Pt6CuGa (space group Fm-3m) by PBEsol + SOC => electron-phonon coupling strength 0.62, relative contribution of the three lowest phonon branches to λ 26 %, superconducting Tc 2.0 K, superconducting Tc from anisotropic theory 2.5 K, McMillan superconducting critical temperature 2.3 K, Allen–Dynes Tc 2.3 K
MgZrBi intermetallic (space group P4/nmm, no. 129) by PBEsol + SOC => electron-phonon coupling strength 0.10, relative contribution of the three lowest phonon branches to λ 20 %, superconducting Tc 0.00 K, superconducting Tc from anisotropic theory 0.00 K, renormalized Sommerfeld coefficient γ0(1 + λep) 1.9 mJ/(K² mol of formula units), total DOS at the Fermi level (both spins) 0.24 per eV per atom
ZrCuSiAs (space group P4/nmm, no. 129) by DFT (r2SCAN) => electron-phonon coupling strength 0.18, relative contribution of the three lowest phonon branches to λ 8 %, superconducting Tc 0.00 K, superconducting Tc from anisotropic theory 0.00 K, renormalized Sommerfeld coefficient γ0(1 + λep) 1.6 mJ/(K² mol of formula units), total DOS at the Fermi level (both spins) 0.15 per eV per atom
Ba3Mg3In8 (space group Immm) by DFT (r2SCAN) => electron-phonon coupling strength 0.33, relative contribution of the three lowest phonon branches to λ 13 %, superconducting Tc 0.00 K, superconducting Tc from anisotropic theory 0.00 K, renormalized Sommerfeld coefficient γ0(1 + λep) 13 mJ/(K² mol of formula units), total DOS at the Fermi level (both spins) 0.31 per eV per atom